Crystal & Symmetry & Case & Functional & Remark & Result \\
\hline
Ca3WO6 & R-3 & Ca on W's site, site 3b at 0 0 0.5 & r²SCAN with HSE06 band edges & further charges may be stable & unpaired electron number in the q = 0 state 0.00; unpaired electron number in the q = -2 state 2; unpaired electron number in the q = -3 state 1; unpaired electron number in the q = -4 state 0.00 \\
inverse spinel magnesium gallium oxide & No. 74 & Ce$_\text{Mg}$ & r²SCAN with HSE06 band edges & further charges may be stable & unpaired electron number in the q = +2 state 0.00; unpaired electron number in the q = +1 state 1 \\
Sr$_3$Sc$_2$O$_6$ (strontium scandium oxide) & No. 139 & Li$_\text{Sr}$, site multiplicity 4, Wyckoff letter e, coordinates 0 0 0.18 & r²SCAN with HSE06 band edges & further charges may be stable & unpaired electron number in the q = 0 state 1; unpaired electron number in the q = -1 state 0.00 \\
chalcopyrite silver indium ditelluride & - & Ag$_\text{In}$ & r²SCAN+rVV10 with HSE06 band edges & - & unpaired electron number in the q = 0 state 0.00; unpaired electron number in the q = -1 state 1; unpaired electron number in the q = -2 state 0.00 \\
Sr$_3$SbBO$_3$ & No. 194 & Va$_\text{B}$ & r²SCAN with HSE06 band edges & - & unpaired electron number in the q = 0 state 3; unpaired electron number in the q = -1 state 2; unpaired electron number in the q = -2 state 1; unpaired electron number in the q = -3 state 0.00 \\
In$_7$GeIrO$_8$ & No. 216 & Va$_\text{Ir}$ & r²SCAN with HSE06 band edges & - & unpaired electron number in the q = +2 state 1; unpaired electron number in the q = +1 state 0.00 \\
Ga$_5$P$_3$Se$_3$ & No. 25 & Mg$_\text{Ga}$, Wyckoff position 2g (0, 0.34, 0.01) & r²SCAN with HSE06 band edges & further charges may be stable & unpaired electron number in the q = 0 state 1; unpaired electron number in the q = -1 state 0.00 \\
rock-salt SrTe & Fm-3m & Na on Sr's site & r²SCAN+rVV10 with HSE06 band edges & further charges may be stable & unpaired electron number in the q = 0 state 1; unpaired electron number in the q = -1 state 0.00 \\
hexagonal perovskite barium nickel trioxide & - & Co$_\text{Ni}$ & r²SCAN with HSE06 band edges & - & unpaired electron number in the q = +1 state 2; unpaired electron number in the q = 0 state 1; unpaired electron number in the q = -1 state 0.00 \\
Rb$_2$Li$_{14}$Pb$_3$O$_{14}$ (rubidium lithium lead oxide) & No. 71 & Mg$_\text{Li}$, Wyckoff position 4g (0, 0.34, 0) & r²SCAN with HSE06 band edges & further charges may be stable & unpaired electron number in the q = +1 state 0.00; unpaired electron number in the q = 0 state 1 \\
AgCd2GaS4 & Pmn21 & Cd vacancy & r²SCAN with HSE06 band edges & further charges may be stable & unpaired electron number in the q = +2 state 0.00; unpaired electron number in the q = -1 state 1; unpaired electron number in the q = -2 state 0.00 \\
MgCuAs & P4/nmm & Ni on Mg's site & r²SCAN with HSE06 band edges & - & unpaired electron number in the q = 0 state 2; unpaired electron number in the q = -1 state 1; unpaired electron number in the q = -2 state 0.00 \\
SrTiSiO$_5$ & No. 15 & Va$_\text{O}$, crystallographic site 8f, atomic coordinates (0.19, 0.43, 0.9) & r²SCAN with HSE06 band edges & further charges may be stable & unpaired electron number in the q = +2 state 0.00; unpaired electron number in the q = +1 state 1 \\
spinel Y2MgS4 & Fd-3m & interstitial Mg & r²SCAN with HSE06 band edges & further charges may be stable & unpaired electron number in the q = +2 state 0.00; unpaired electron number in the q = +1 state 1 \\
scheelite-type strontium molybdate(VI) & - & Va$_\text{Sr}$ & r²SCAN with HSE06 band edges & further charges may be stable & unpaired electron number in the q = +4 state 0.00; unpaired electron number in the q = +1 state 1; unpaired electron number in the q = 0 state 0.00; unpaired electron number in the q = -1 state 1; unpaired electron number in the q = -2 state 0.00 \\
diamond cubic Si & Fd-3m & In on Si's site & r²SCAN with HSE06 band edges & further charges may be stable & unpaired electron number in the q = 0 state 1; unpaired electron number in the q = -1 state 0.00 \\
ScGeSbO$_6$ & No. 102 & N$_\text{O}$, Wyckoff position 4c at (0.18, 0.18, 0.49) & r²SCAN with HSE06 band edges & - & unpaired electron number in the q = 0 state 1; unpaired electron number in the q = -1 state 0.00 \\
barium hexafluorohafnate & No. 67 & La$_\text{Ba}$ & r²SCAN with HSE06 band edges & further charges may be stable & unpaired electron number in the q = +1 state 0.00; unpaired electron number in the q = 0 state 1 \\
Cd$_2$SnSiP$_4$ & No. 82 & Sb$_\text{Sn}$ & r²SCAN with HSE06 band edges & - & unpaired electron number in the q = +1 state 0.00; unpaired electron number in the q = 0 state 1; unpaired electron number in the q = -1 state 0.00 \\
Fr3Lu(PO4)2 & P-3m1 & N on O's site, site 6i at 0.19 0.81 0.64 & r²SCAN with HSE06 band edges & - & unpaired electron number in the q = +1 state 2; unpaired electron number in the q = 0 state 1; unpaired electron number in the q = -1 state 0.00 \\
brookite (titanium(IV) oxide) & - & Ta$_\text{Ti}$ & r²SCAN with HSE06 band edges & further charges may be stable & unpaired electron number in the q = +1 state 0.00; unpaired electron number in the q = 0 state 1 \\
Mg2NF & I41/amd & C on N's site & r²SCAN with HSE06 band edges & further charges may be stable & unpaired electron number in the q = +1 state 2; unpaired electron number in the q = 0 state 1; unpaired electron number in the q = -1 state 0.00 \\
MgHg$_2$S$_3$ (magnesium mercury sulfide) & No. 36 & Va$_\text{Hg}$ & r²SCAN+rVV10 with HSE06 band edges & further charges may be stable & unpaired electron number in the q = +4 state 0.00; unpaired electron number in the q = +3 state 1; unpaired electron number in the q = +2 state 0.00; unpaired electron number in the q = 0 state 0.00; unpaired electron number in the q = -2 state 0.00 \\
Sr$_6$SeS$_5$ & No. 12 & Sr$_\text{i}$ & r²SCAN+rVV10 with HSE06 band edges & further charges may be stable & unpaired electron number in the q = +2 state 0.00; unpaired electron number in the q = +1 state 1 \\
3C-carborundum & No. 216 & Al$_\text{i}$ & r²SCAN with HSE06 band edges & further charges may be stable & unpaired electron number in the q = +3 state 0.00; unpaired electron number in the q = +2 state 1 \\
tetragonal dysprosium orthoniobate & - & niobium-site vanadium & r²SCAN with HSE06 band edges & further charges may be stable & unpaired electron number in the q = +2 state 0.00; unpaired electron number in the q = 0 state 0.00; unpaired electron number in the q = -1 state 1; unpaired electron number in the q = -2 state 2 \\
Zn2SiO4 & I-42d & Si vacancy & r²SCAN with HSE06 band edges & - & unpaired electron number in the q = +3 state 1; unpaired electron number in the q = +2 state 0.00; unpaired electron number in the q = +1 state 1; unpaired electron number in the q = 0 state 0.00; unpaired electron number in the q = -2 state 0.00; unpaired electron number in the q = -3 state 1 \\
Cu2MgSiTe3S & Cm & Si vacancy & r²SCAN+rVV10 with HSE06 band edges & - & unpaired electron number in the q = +2 state 0.00; unpaired electron number in the q = -1 state 1; unpaired electron number in the q = -3 state 1 \\
Mg$_3$Nb$_2$O$_8$ (magnesium niobium oxide) & No. 64 & Ti$_\text{Nb}$ & r²SCAN with HSE06 band edges & - & unpaired electron number in the q = +2 state 1; unpaired electron number in the q = +1 state 0.00; unpaired electron number in the q = 0 state 1; unpaired electron number in the q = -1 state 0.00 \\
Mg$_2$CdTe$_3$ (magnesium cadmium telluride) & No. 9 & Va$_\text{Mg}$, position 4a, x/a = 0, y/b = 0.08, z/c = 0 & r²SCAN+rVV10 with HSE06 band edges & further charges may be stable & unpaired electron number in the q = +2 state 0.00; unpaired electron number in the q = -1 state 1; unpaired electron number in the q = -2 state 0.00 \\
Cu6SnWS8 & F-43m & N on S's site, site 16e at 0.88 0.88 0.88 & r²SCAN with HSE06 band edges & - & unpaired electron number in the q = 0 state 1; unpaired electron number in the q = -1 state 0.00 \\
Sr$_2$Bi$_2$O$_2$S$_3$ & No. 12 & F$_\text{O}$ & r²SCAN with HSE06 band edges & - & unpaired electron number in the q = +1 state 0.00; unpaired electron number in the q = 0 state 1; unpaired electron number in the q = -1 state 0.00 \\